Q: What does r2SCAN+rVV10 give for the (110) surface of KCdGeAs2 (P-1) (ending in Cd over As)?
A: The calculated band gap energy at the crystal face is 1.03 eV.

Task: estimate the r2SCAN result for a (1 1 2) slab of ZnBeSe2 (zinc beryllium selenide) (P-4m2) (top layer Se, then ZnBe).
Answer: calculated band gap energy at the crystal face 2.85 eV

Q: What does r2SCAN give for a (1 1 0) slab of rocksalt MgS (top layer MgS, then MgS)?
A: The calculated band gap energy at the crystal face is 2.38 eV.

Q: What does r2SCAN+U give for the (01-18) surface of CrBO3 (R-3c) (ending in O over CrBO)?
A: The calculated band gap energy at the crystal face is 1.56 eV.

Q: What does r2SCAN+U give for a (0 0 1) slab of gillespite-type CaCrSi4O10 (top layer a half layer of Ca, then CrO4)?
A: The calculated band gap energy at the crystal face is 3.13 eV.

Task: estimate the r2SCAN result for the (10-10) surface of wurtzite BeO (P63mc) (ending in BeO over BeO).
Answer: calculated band gap energy at the crystal face 6.45 eV

Q: What does r2SCAN+rVV10 give for the (10-1) surface of Ca6Te5Se (C2/m) (ending in Ca over Ca4Te5Se)?
A: The calculated band gap energy at the crystal face is 1.91 eV.